Computed values

MACE-MPA-0 (machine-learned potential) gives rhombohedral B2PbS7Sc2 (space group R32) a unit cell volume (hexagonal axes, Z = 3) of 1060 Å³.
HISS predicts that Hf3Zr5Al4 (space group Cm) has a unit cell volume of 501.2 Å³ and a number of atoms in the cell of 24.
r2SCAN+U gives monoclinic BaF8Mn2Zn (space group P2/m) a unit cell volume (12 atoms) of 173.9 Å³.
MACE-MPA-0 (machine-learned potential) gives rhombohedral GaBi (gallium bismuthide) (space group R-3m) a unit cell volume (hexagonal axes) of 163.6 Å³, a number of atoms in the cell of 6 and a volume per atom of 27.27 Å³.
r2SCAN gives PdTe2 (space group R-3m) a unit cell volume (hexagonal axes, Z = 3) of 247.9 Å³ and a volume per atom of 27.54 Å³.
PBEsol predicts that BaCaSn2O6 (space group Amm2) has a unit cell volume of 272.2 Å³ and a number of atoms in the cell of 20.
rev-vdW-DF2 predicts that monoclinic BrClITi (space group P21/m) has a unit cell volume (Z = 2) of 233.0 Å³ and a volume per atom of 29.12 Å³.
r2SCAN gives trigonal Ca2Cu4GeSi (space group P-3m1) a unit cell volume of 144.6 Å³ and a number of atoms in the cell of 8.
r2SCAN gives RaFe2OS2 (space group Pmmn) a unit cell volume (12 atoms) of 257.9 Å³.
PBEsol gives orthorhombic TeO2 (tellurium dioxide) (space group Fdd2) (remark: doubtful: it relaxed to a cell whose proportions differ from the given one's by over 8%) a unit cell volume (24 atoms) of 373.3 Å³ and a volume per atom of 15.55 Å³.
r2SCAN predicts that Mg2TiB6 (space group P6/mmm) has a unit cell volume (9 atoms) of 83.07 Å³.
PET-OMat-S+D3(BJ) (machine-learned potential) predicts that tetragonal Bi2ClLuO4 (space group P4/mmm) has a unit cell volume of 129.3 Å³ and a number of formula units Z of 1.
r2SCAN+U+rVV10 predicts that triclinic CuH6NiO6 (space group P1) has a unit cell volume (Z = 1) of 94.22 Å³.
CHGNet 0.3.0 (machine-learned potential) gives Cu2NiO2 (space group P-3m1) (remark: doubtful: it relaxed to a cell whose proportions differ from the given one's by over 8%) a unit cell volume (Z = 1) of 51.18 Å³ and a volume per atom of 10.24 Å³.
MACE-MPA-0 (machine-learned potential) predicts that cubic PRhTh (space group F-43m) has a unit cell volume of 256.4 Å³ and a number of atoms in the cell of 12.
r2SCAN gives LiAgBi2ZrO4Se2 (space group I-4m2) a unit cell volume of 354.8 Å³, a number of formula units Z of 2 and a volume per atom of 16.13 Å³.
r2SCAN gives triclinic Al2Mo2O7 (space group P-1) a unit cell volume (Z = 2) of 220.0 Å³.
Stillinger-Weber (force field) gives orthorhombic ordered CdS0.75Se0.25 (space group Pmn21) a unit cell volume of 408.4 Å³ and a number of atoms in the cell of 16.
LDA gives orthorhombic Al3As4In (space group Pmm2) a unit cell volume of 187.7 Å³ and a number of formula units Z of 1.
LDA gives cubic Cu2MgY (space group Fm-3m) a unit cell volume (16 atoms) of 270.9 Å³.
PET-MAD-S 1.6 (machine-learned potential) predicts that orthorhombic N4Ta2TiZr (space group Cmmm) has a unit cell volume (16 atoms) of 170.9 Å³.
PET-OMat-S (machine-learned potential) predicts that tetragonal Cd2MgMoO6 (space group I4/m) has a unit cell volume (20 atoms) of 238.6 Å³ and a volume per atom of 11.93 Å³.
PBEsol gives tetragonal Al2CoTa (space group I-4m2) a unit cell volume of 112.7 Å³, a number of formula units Z of 2 and a volume per atom of 14.09 Å³.
r2SCAN gives trigonal CdHgSe6Zn4 (space group P3m1) a unit cell volume (12 atoms) of 297.0 Å³.
PBEsol predicts that YS2 (space group C2/m) has a unit cell volume of 265.7 Å³, a number of atoms in the cell of 12 and a volume per atom of 22.14 Å³.
r2SCAN+rVV10 predicts that triclinic Cs2GeO2Se (space group P-1) has a unit cell volume (12 atoms) of 321.0 Å³ and a volume per atom of 26.75 Å³.
r2SCAN+rVV10 predicts that tetragonal Cl5Cs2NbO (space group I4mm) has a unit cell volume of 519.3 Å³ and a number of atoms in the cell of 18.
r2SCAN+rVV10 gives cubic sodium selenoantimonate (space group I-43m) a unit cell volume of 409.3 Å³ and a number of formula units Z of 2.
PBE+D3(BJ) predicts that hexagonal TaSe2 (tantalum diselenide) (space group P63/mmc) has a unit cell volume of 125.5 Å³, a number of formula units Z of 2 and a volume per atom of 20.91 Å³.
r2SCAN gives B2 AlCo (space group Pm-3m) a unit cell volume of 22.45 Å³ and a number of atoms in the cell of 2.
PBE gives hexagonal MoSb (space group P63/mmc) a unit cell volume of 86.38 Å³, a number of atoms in the cell of 4 and a volume per atom of 21.59 Å³.
PBE gives tetragonal Ag3Ni3Sn2 (space group P-4m2) a unit cell volume of 127.6 Å³ and a number of atoms in the cell of 8.